Calculated properties

orthorhombic HoCrB4 (Cmmm)
functional: GGA-PBE
E_form: -0.68 eV atom⁻¹

quartz (silicon dioxide) (P3121), -2.4% biaxial strain in the (0001) plane
functional: GGA-PBEsol
strain perpendicular to the (0001) plane: 0.476 %

LaTiO3 (R-3c), u: 6.0, double counting: following, kelvin: 600
functional: PBEsol+DMFT at 600 K with U = 6 eV
magnetic-ion character at the poorer band edge in DMFT, set to 0 if gapless or if a wide band determines the gap: 0.0 %

rhombohedral cadmium carbonate (CdCO3) (R-3c), on the lattice of ZnCO3
functional: GGA-PBEsol
electron band mass: 0.71 m_0

trigonal BaFeO3 (P-3m1)
functional: r2SCAN+U
crystal density: 5.67 g/cm3
decomposition energy ΔE_d (compound minus competing phases): 77 meV per atom
lab value: BaFeO3 (perovskite type): density 6.303 g/cm³ (X-ray cell volume)

GeGaSbTe4, two-dimensional crystal, two layers, parallel, Te over Sb
functional: LDA
remark: doubtful
density of electronic states g(E) within roughly 0.2 eV on either side of the Fermi level: 0.670 states/eV per atom

triclinic CaTeF6 (P1)
functional: r²SCAN
net magnetization: 0.00 μB per atom

SrAg4Au (P-6m2)
functional: GGA-PBE
E_form: -0.28 eV atom⁻¹

orthorhombic tin(II) fluoride (SnF2) (Fdd2)
functional: DD-r2SCANH with spin-orbit coupling
DD-r²SCANH direct–fundamental gap difference E_g,dir − E_g: 0.51 eV

Ba3EuO3Cl3 (R3), U: 5, valence: 3
functional: r2SCAN+U, with Eu³⁺ and U = 5 eV
r2SCAN+U energy of the highest occupied 4f state: -3.7 eV
lowest-lying empty 4f level position calculated with r2SCAN + Hubbard U: 2.1 eV

LiVMoF6 (R3)
functional: r2SCAN+U
average volume per atom: 12.6 Å3/atom

tetragonal Ti3IrN (I4/mcm)
functional: GGA-PBE
current spin polarisation (positive for majority spin): 0.0 %
ω_p,max/ω_p,mid: 1.2

monoclinic La2Pt4AlGeSi2 (P21/m), 2 + 2 superlattice
functional: GGA-PBE
density of electronic states g(E) within roughly 0.4 eV on either side of the Fermi level: 0.502 states/eV per atom

Mg2TiSiO6 (R3)
functional: LDA
S-wave velocity of the polycrystalline material: 5.208 km/s
Debye temperature from elastic constants: 822.9 K

cubic La3TlN (Pm-3m), temperature: 1200
functional: PET-MAD
spread in axial thermal expansivity (largest minus smallest) from 300 to 1200 K, by molecular dynamics with a foundation-model potential: 0.0 ×10⁻⁶ K⁻¹

Ca3PCl3 perovskite, +3% biaxial strain in the (001) plane
functional: GGA-PBEsol
remark: without LO-TO splitting
top zone-centre optical mode: 294 cm-1